Q: What does r²SCAN+rVV10 give for Ag2HgSnTe4 in I-42m?
A: The crystal density is 6.51 g cm⁻³, the energy above the convex hull of competing phases is 20 meV/atom and the cohesive energy is 2.71 eV/atom.

Task: estimate the r²SCAN+rVV10 result for Ta3Te5 in #11.
Answer: crystal density 9.55 g cm⁻³, energy above the convex hull of competing phases 64 meV/atom, cohesive energy 5.05 eV/atom and density of states at the Fermi energy 0.40 per eV per atom

Task: estimate the r²SCAN+U+rVV10 result for VSiF7 in #71.
Answer: crystal density 2.56 g cm⁻³ and energy above the convex hull of competing phases 189 meV/atom

Q: What does r2SCAN give for LiCaLaTeO6 in #7?
A: The crystal density is 5.54 g cm⁻³, the energy above the convex hull of competing phases is 6 meV/atom and the cohesive energy is 5.24 eV/atom.